First-principles data

Compound; Space group; System; Method; Remark; Result
Fm-3m Pt(111) on P-31c Ti3O(0001); -; -; r2SCAN+rVV10; -; "work of separation 6.52 J/m2; minimum distance across the interface d_min 2.39 angstrom; contact potential difference V_CPD 1.10 eV"
KP2S6Sm; P2_1; -; r²SCAN; -; "max. EO coefficient rij 1.40 pm/V; maximum n³r 14.7 pm/V; maximum n³r/ε with ε along the applied field 1.77 pm/V"
ZnSiSb2; I-42d; -; HSE06 + spin-orbit coupling; -; "undoped electrical conductivity over relaxation time at 600 K 0.00032 ×10¹⁸ per Ω m s; undoped electrical conductivity over relaxation time at 900 K 0.018 ×10¹⁸ per Ω m s"
PbBiF7; P21; -; r2SCAN shifted to the HSE06 gap; -; "index of refraction along b at a wavelength of 589 nm 1.74; refractive index at 589 nm for light polarized at 30° to a 1.75; refractive index n for 589 nm light polarised at 41° to the c axis 1.78"
FrO8SbV2; P-3; -; r2SCAN shifted to the HSE06 gap; -; "static refractive index n(0) 1.84; electronic dielectric constant 3.38; refractive index n (λ = 589 nm) 1.88; long-wavelength birefringence 0.084; birefringence value (Δn) at λ = 589 nm 0.090; reciprocal dispersive power 28"
rhombohedral Bi2Te3(0001)/rhombohedral SnSb2Te4(0001) interface; -; -; r2SCAN+rVV10; -; "work of separation 0.322 J/m2; minimum distance across the interface d_min 3.89 angstrom"
CuZr2; C2/m; at 2.5 GPa; PBEsol; -; lowest optical phonon frequency at Γ (imaginary shown as negative) 93.83 cm-1
Ca3Ga2P4; C2/c; -; the study of doping limits (r2SCAN+rVV10, against HSE06's band edges); -; "n-type Fermi-level pinning position below the conduction band edge 0.23 eV; Fermi-level limit for hole doping, measured upward from the top of the valence band -0.38 eV"
Ta-terminated TaN(10−12) (tungsten carbide type)/CuPd(110) interface; -; -; r2SCAN+rVV10; -; "work of separation 4.07 J/m2; work of adhesion (lesser of the work of separation and twice the metal surface energy) 3.90 J/m2; Young contact angle θY 0 deg; interfacial distance 1.86 angstrom"
Hf2InPt2Sb; I-42d; -; r2SCAN + spin-orbit coupling; The undoped crystal's own electrons and holes change the coefficient by 10 μV/K or more up to 10¹⁸ per cm³ at 900 K, and the second set's often at heavier doping and lower temperature too. Those values hang on the gap, and on giving electrons and holes the same relaxation time. HSE06 gives these bands a gap of 1.10 eV; "undoped electrical conductivity over relaxation time at 600 K 0.0013 ×10¹⁸ per Ω m s; undoped electrical conductivity over relaxation time at 900 K 0.044 ×10¹⁸ per Ω m s"
Br2F4Rb2Te; I4/mmm; -; LDA; -; formation energy per atom -2.14 eV per atom
P63mc CdS(10-10) on P-4m2 CdZnTe2(100) [zincblende (110)]; -; -; r2SCAN+rVV10 with HSE06 band edges; -; "valence band offset of the film with respect to the substrate -1.06 eV; conduction band offset of the film with respect to the substrate -0.40 eV"
aluminate sodalite Al6O12SeSr4; -; -; r²SCAN; -; "stiffness coefficient c11 122 GPa; stiffness coefficient c12 71.6 GPa; stiffness coefficient c44 42.9 GPa"
AlPd12Ti3; P4/mmm; -; r²SCAN; -; "average Bader volume per Ti atom 9.6 Å³; average Bader volume per Pd atom 16.5 Å³; average Bader volume per Al atom 7.8 Å³"
Co2GaY2; Immm; -; r²SCAN; -; "magnetic moment on the yttrium atom -0.11 μB; magnetic moment on the cobalt atom 1.53 μB"
orthorhombic AlInN2(010) [wurtzite (10-10)]/monoclinic AlGa3N4(010) [wurtzite (11-20)] interface; -; -; r2SCAN+rVV10; -; "work of separation 1.90 J/m2; minimum distance across the interface d_min 1.58 angstrom; interfacial dipole -0.21 eV"
CaHPO3·H2O; P2_1/c; -; r2SCAN+rVV10; -; D_calc 2.46 g/cm³
Ca5Al2Sb6; Pbam; electrons; r2SCAN + spin-orbit coupling; The undoped crystal's own electrons and holes change the coefficient by 10 μV/K or more up to 10¹⁹ per cm³ at 600 K and up to 10²⁰ at 900 K, and the second set's often at heavier doping and lower temperature too. Those values, of which some even have their sign reversed, hang on the gap, and on giving electrons and holes the same relaxation time. r2SCAN usually makes a gap too narrow. HSE06 gives these bands a gap of 0.55 eV; "maximum power factor divided by relaxation time at 300 K 8.0 ×10¹⁰ W/(m K² s); maximum power factor divided by relaxation time at 600 K 14 ×10¹⁰ W/(m K² s); maximum power factor divided by relaxation time at 900 K 16 ×10¹⁰ W/(m K² s)"
Rh2Al3; P-3m1; -; r²SCAN; -; "lattice parameter along the a axis 4.159 angstrom; length of lattice vector c 5.096 angstrom; D_calc 6.237 g/cm³; average nearest-neighbor distance 2.500 angstrom"
AsLa4N2Sb2; C2/m; -; r2SCAN+rVV10; -; "electron occupation of the 2p subshell per nitrogen atom 3.8; centroid of the occupied N 2p PDOS (EF = 0) -1.80 eV"
melt-quenched amorphous B55C28N17 (mass density 2.530 g cm⁻³); -; -; r2SCAN+rVV10; a learned potential made the glass; "electronic dielectric constant 8.19; static permittivity εs 12.8"
Cu3Gd2Mn2Ni5 (112); Cmcm; -; r²SCAN; -; surface energy 1.81 J/m2
Ag4MgSc3; P4/mmm; -; r²SCAN; -; "ratio of absorption cross-section to particle volume for a small sphere suspended in water at wavelengths of 400 to 700 nm 26 μm²/μm³; ratio of absorption cross-section to particle volume for a small sphere suspended in water at wavelengths of 700 to 1350 nm 7.9 μm²/μm³"
CaAl2/SiGe(001); -; -; r2SCAN with HSE06 band edges; this method failed its lab check; "φBn 0.53 eV; φBp 0.51 eV"